Compound & Space group & Theory & Remark & Result \\
\hline
tetragonal aluminum strontium vanadium oxide (AlSr$_2$VO$_6$) & P4/mmm & PET-MAD-S 1.6 (machine-learned potential) & - & unit cell volume (10 atoms) 110.1 Å³; volume per atom 11.01 Å³ \\
monoclinic intermetallic Ca$_4$AgPd$_3$Zn$_2$ & C2 & hybrid DFT (HSE06) & - & unit cell volume 448.9 Å³; number of atoms in the cell 20 \\
monoclinic RbVOBr$_2$Cl$_2$ & C2 & hybrid DFT (HSE06) & doubtful: it relaxed to a cell whose proportions differ from the given one's by over 8% & conventional cell volume 467.4 Å³; number of formula units Z 2; volume per atom 33.39 Å³ \\
cubic intermetallic Y$_2$AuAg & Fm-3m & optPBE-vdW & - & conventional cell volume (16 atoms) 379.8 Å³ \\
Tc2O3F3 & R-3 & DFT (r2SCAN) & - & volume of the unit cell (hexagonal axes) 1308 Å³; number of formula units Z 12 \\
trigonal sodium lithium zinc sulfide (NaLiZnS$_2$) & P3m1 & DFT (PBEsol) & - & volume of the conventional unit cell 89.62 Å³; number of formula units Z 1; volume per atom 17.92 Å³ \\
orthorhombic strontium copper silver telluride (Sr$_2$Cu$_3$AgTe$_4$) & C222 & DFT (r2SCAN) & - & volume of the unit cell (20 atoms) 507.2 Å³ \\
orthorhombic indium gallium arsenide (InGa$_2$As$_3$) & Imm2 & DFT (PBEsol) & - & volume of the conventional unit cell 297.7 Å³; number of atoms in the cell 12 \\
orthorhombic intermetallic WNb$_2$Mo$_3$ & Cmmm & PET-OMat-S (machine-learned potential) & - & unit cell volume 199.2 Å³; number of formula units Z 2 \\
tetragonal barium calcium zirconium oxide (BaCaZr$_2$O$_6$) & P4/mmm & DFT (LDA) & - & volume of the conventional unit cell (10 atoms) 139.1 Å³ \\
orthorhombic scandium gallium antimonide (Sc$_5$Ga$_2$Sb) & Cmcm & r²SCAN+rVV10 & - & volume of the unit cell 685.4 Å³; number of formula units Z 4 \\
monoclinic Cd$_{31}$CmAsTe$_{23}$S$_8$ & Cm & r²SCAN+rVV10 & - & unit cell volume (128 atoms) 4086 Å³ \\
ZrPtGe & P63mc & DFT (LDA) & - & unit cell volume 103.4 Å³; number of atoms in the cell 6 \\
InSnPo & R-3m & r²SCAN+rVV10 & - & cell volume V (hexagonal axes, 18 atoms) 670.5 Å³; volume per atom 37.25 Å³ \\
Ba4SnGeO8 & Pm & SevenNet-0 (machine-learned potential) & - & cell volume V 272.8 Å³; number of atoms in the cell 14; volume per atom 19.49 Å³ \\
monoclinic intermetallic Ac$_3$Ir & C2/m & DFT (r2SCAN) & - & conventional cell volume (Z = 4) 671.0 Å³ \\
Zr2CoNi & P21/m & EAM (force field) & doubtful: it relaxed to a cell whose proportions differ from the given one's by over 8% & unit cell volume (Z = 2) 128.1 Å³; volume per atom 16.01 Å³ \\
zinc-blende AlP & F-43m & PBE+D3 & - & volume of the conventional unit cell (Z = 4) 164.7 Å³ \\
rock-salt TaC & - & optB88-vdW & - & unit cell volume (8 atoms) 90.01 Å³ \\
orthorhombic Nb$_3$MoCrSiB$_2$ & Fmm2 & DFT (r2SCAN) & - & volume of the conventional unit cell (64 atoms) 829.4 Å³; volume per atom 12.96 Å³ \\
tetragonal intermetallic Sc$_3$Co$_2$Zn & P4/mmm & DFT (LDA) & not the ground state; doubtful & cell volume V 90.31 Å³; number of atoms in the cell 6 \\
trigonal BaPtTeS$_6$ & P312 & MACE-MPA-0 (machine-learned potential) & - & volume of the unit cell 248.6 Å³; number of formula units Z 1 \\
orthorhombic calcium gold antimonide (Ca$_2$AuSb) & Amm2 & r²SCAN+rVV10 & - & cell volume V (Z = 2) 218.0 Å³; volume per atom 27.25 Å³ \\
monoclinic C$_{12}$H$_{32}$N$_2$Se$_9$ & C2 & optB88-vdW & - & volume of the unit cell 1378 Å³; number of atoms in the cell 110 \\
tetragonal intermetallic YAu$_4$Ag$_2$ & I4/mmm & PET-OMAD-S (machine-learned potential) & - & cell volume 261.5 Å³; number of atoms in the cell 14 \\
trigonal intermetallic PtZnSn$_2$ & P-3m1 & optB88-vdW & - & unit cell volume (Z = 1) 87.51 Å³ \\
monoclinic Sn$_2$GeTe$_3$ & Pm & r²SCAN+rVV10 & - & unit cell volume 736.3 Å³; number of formula units Z 4 \\
monoclinic calcium tungsten oxide (Ca$_2$W$_3$O$_8$) & Cm & r²SCAN+U & - & cell volume V 328.1 Å³; number of formula units Z 2 \\
rhombohedral calcium indium nitride (Ca$_8$InN$_4$) & R-3m & PET-OMat-S (machine-learned potential) & - & unit cell volume (hexagonal axes) 1045 Å³; number of atoms in the cell 39 \\
C15 ZrNi$_2$ & - & DFT (r2SCAN) & - & volume of the unit cell 330.7 Å³; number of formula units Z 8 \\
tetragonal Cd$_9$O$_2$S$_7$ & P-4m2 & r²SCAN+rVV10 & - & volume of the unit cell 1625 Å³; number of atoms in the cell 72 \\
rhombohedral CdPb$_4$S$_4$Se & R3m & PET-OMAD-S (machine-learned potential) & - & unit cell volume (hexagonal axes, 30 atoms) 748.9 Å³ \\